| formula | space group | functional | result |
|---|---|---|---|
| KHgPaCl6 | P-31c | r2SCAN+rVV10 | electric field gradient Vzz at Cl 3.72 ×10²¹ V/m²; ηQ(Cl) 0.22; magnitude of the Cl quadrupole coupling constant 7.34 MHz; highest ν_NQR(Cl) 3.70 MHz |
| SrGa2Al6 | P4/mmm | r²SCAN | electric field gradient Vzz at Sr 1.77 ×10²¹ V/m²; ηQ(Sr) 0.00; magnitude of the Sr quadrupole coupling constant 13.1 MHz; highest ν_NQR(Sr) 2.18 MHz; electric field gradient Vzz at Ga 0.60 ×10²¹ V/m²; ηQ(Ga) 0.00 |
| SrTi4O8 | P-1 | r2SCAN+U | electric field gradient Vzz at Sr -12.7 ×10²¹ V/m²; ηQ(Sr) 0.04; magnitude of the Sr quadrupole coupling constant 93.3 MHz; highest ν_NQR(Sr) 15.5 MHz |
| FeAlF6 | R-3 | r2SCAN+U | electric field gradient Vzz at F 11.2 ×10²¹ V/m²; ηQ(F) 0.17 |
| BiFe2GaO6 | C2/c | r2SCAN+U | electric field gradient Vzz at Bi 31.1 ×10²¹ V/m²; ηQ(Bi) 0.10; magnitude of the Bi quadrupole coupling constant 317 MHz; highest ν_NQR(Bi) 52.8 MHz; electric field gradient Vzz at Fe 2.59 ×10²¹ V/m²; ηQ(Fe) 0.58 |
| Ti4TaBi | P-1 | r²SCAN | electric field gradient Vzz at Ta 20.3 ×10²¹ V/m²; ηQ(Ta) 0.49; magnitude of the Ta quadrupole coupling constant 1555 MHz; highest ν_NQR(Ta) 325 MHz; electric field gradient Vzz at Bi 11.1 ×10²¹ V/m²; ηQ(Bi) 0.89 |
| SrYGa | Pnma | r²SCAN | electric field gradient Vzz at Sr -1.99 ×10²¹ V/m²; ηQ(Sr) 0.76; magnitude of the Sr quadrupole coupling constant 14.7 MHz; highest ν_NQR(Sr) 2.33 MHz; electric field gradient Vzz at Y 3.40 ×10²¹ V/m²; ηQ(Y) 0.03 |
| Lu4Ru7Ge6 | Im-3m | r²SCAN | electric field gradient Vzz at Lu 26.6 ×10²¹ V/m²; ηQ(Lu) 0.00; magnitude of the Lu quadrupole coupling constant 2246 MHz; highest ν_NQR(Lu) 481 MHz; electric field gradient Vzz at Ge 2.56 ×10²¹ V/m²; ηQ(Ge) 0.00 |
| CdThF6 | Fm-3m | r²SCAN | electric field gradient Vzz at Cd 0.00 ×10²¹ V/m²; electric field gradient Vzz at Th 0.00 ×10²¹ V/m²; electric field gradient Vzz at F 5.60 ×10²¹ V/m²; ηQ(F) 0.00 |
| Mg2Ag4Zn3 | C2/m | r²SCAN | electric field gradient Vzz at Mg 0.35 ×10²¹ V/m²; ηQ(Mg) 0.29; magnitude of the Mg quadrupole coupling constant 1.68 MHz; highest ν_NQR(Mg) 0.495 MHz |
| YHfCu10 | Pmmm | r²SCAN | electric field gradient Vzz at Y 6.58 ×10²¹ V/m²; ηQ(Y) 0.17; electric field gradient Vzz at Hf 19.0 ×10²¹ V/m²; ηQ(Hf) 0.20; magnitude of the Hf quadrupole coupling constant 1550 MHz; highest ν_NQR(Hf) 331 MHz |
| Fe2CoNi3 | Cmmm | r²SCAN | electric field gradient Vzz at Fe 1.33 ×10²¹ V/m²; ηQ(Fe) 0.19; electric field gradient Vzz at Co -1.62 ×10²¹ V/m²; ηQ(Co) 0.60; magnitude of the Co quadrupole coupling constant 16.4 MHz; highest ν_NQR(Co) 3.39 MHz |
| Na2ZrTeSe2 | C2/m | r2SCAN+rVV10 | electric field gradient Vzz at Se -2.58 ×10²¹ V/m²; ηQ(Se) 0.84 |
| C12H32CuF2N4O4 | P-1 | r2SCAN+rVV10 | electric field gradient Vzz at Cu 0.96 ×10²¹ V/m²; ηQ(Cu) 0.11; magnitude of the Cu quadrupole coupling constant 5.12 MHz; highest ν_NQR(Cu) 2.56 MHz; electric field gradient Vzz at F -2.13 ×10²¹ V/m²; ηQ(F) 0.62 |
| 2H-NbS2 | P63/mmc | r2SCAN+rVV10 | electric field gradient Vzz at Nb -7.93 ×10²¹ V/m²; ηQ(Nb) 0.10; magnitude of the Nb quadrupole coupling constant 61.4 MHz; highest ν_NQR(Nb) 10.2 MHz; electric field gradient Vzz at S -3.59 ×10²¹ V/m²; ηQ(S) 0.01 |
| RaSrF4 | I41/amd | r²SCAN | electric field gradient Vzz at F 1.00 ×10²¹ V/m²; ηQ(F) 0.27 |
| KBr2F11 | I4/mcm | r²SCAN | electric field gradient Vzz at K 0.67 ×10²¹ V/m²; ηQ(K) 0.00; magnitude of the K quadrupole coupling constant 0.972 MHz; highest ν_NQR(K) 0.486 MHz; electric field gradient Vzz at Br -12.5 ×10²¹ V/m²; ηQ(Br) 0.03 |
| NbVCl6 | P-31m | r2SCAN+U+rVV10 | electric field gradient Vzz at Nb -16.8 ×10²¹ V/m²; ηQ(Nb) 0.00; magnitude of the Nb quadrupole coupling constant 130 MHz; highest ν_NQR(Nb) 21.7 MHz; electric field gradient Vzz at V -0.25 ×10²¹ V/m²; ηQ(V) 0.00 |
| ordered TaTe1.5S0.5 | P-1 | r2SCAN+rVV10 | electric field gradient Vzz at S -1.20 ×10²¹ V/m²; ηQ(S) 0.62; magnitude of the S quadrupole coupling constant 2.01 MHz; highest ν_NQR(S) 1.07 MHz |
| CrFeIr2 | P4/mmm | r²SCAN | electric field gradient Vzz at Cr -1.17 ×10²¹ V/m²; ηQ(Cr) 0.00; magnitude of the Cr quadrupole coupling constant 4.23 MHz; highest ν_NQR(Cr) 2.11 MHz; electric field gradient Vzz at Fe -1.05 ×10²¹ V/m²; ηQ(Fe) 0.00 |
| Cd(HF)(AsF6)2 | P21/c | r²SCAN | electric field gradient Vzz at Cd 3.69 ×10²¹ V/m²; ηQ(Cd) 0.89; electric field gradient Vzz at H 4.13 ×10²¹ V/m²; ηQ(H) 0.02; magnitude of the H quadrupole coupling constant 0.286 MHz; highest ν_NQR(H) 0.215 MHz |
| CsYZnSe3 | Cmcm | r2SCAN+rVV10 | electric field gradient Vzz at Zn -3.83 ×10²¹ V/m²; ηQ(Zn) 0.20; magnitude of the Zn quadrupole coupling constant 11.3 MHz; highest ν_NQR(Zn) 3.36 MHz |
| MnZrSe4 | P2/m | r2SCAN+rVV10 | electric field gradient Vzz at Mn 1.67 ×10²¹ V/m²; ηQ(Mn) 0.49; magnitude of the Mn quadrupole coupling constant 13.4 MHz; highest ν_NQR(Mn) 3.84 MHz; electric field gradient Vzz at Zr -1.99 ×10²¹ V/m²; ηQ(Zr) 0.62 |
| Sc5SbSe5 | C2/m | r²SCAN | electric field gradient Vzz at Sb 1.47 ×10²¹ V/m²; ηQ(Sb) 0.18; magnitude of the Sb quadrupole coupling constant 19.2 MHz; highest ν_NQR(Sb) 5.74 MHz |